Compound	Space group	System	Functional	Result
C8H13CdCl2N5O4	P-1	-	r2SCAN+rVV10	second-order elastic constant C24 -1.5 GPa; second-order elastic constant C25 -0.1 GPa; second-order elastic constant C26 -6.3 GPa; second-order elastic constant C34 -1.9 GPa; second-order elastic constant C35 -3.8 GPa; second-order elastic constant C36 0.3 GPa
orthorhombic lithium peroxide	Pnma, No. 62	hole carriers	r2SCAN+SOC	largest ratio of power factor to scattering time at 300 K 15 ×10¹⁰ W/(m K² s); largest ratio of power factor to scattering time at 600 K 39 ×10¹⁰ W/(m K² s); largest ratio of power factor to scattering time at 900 K 60 ×10¹⁰ W/(m K² s)
orthorhombic CaSnSeS	Pmm2, No. 25	-	r2SCAN+rVV10	occupied S 3p band centre relative to the VBM -3.85 eV
tetragonal strontium nitride fluoride	I4_1/amd, No. 141	-	DFT (r2SCAN)	average Bader charge of Sr 1.46 e; average Bader charge of N -2.02 e; average Bader charge of F -0.90 e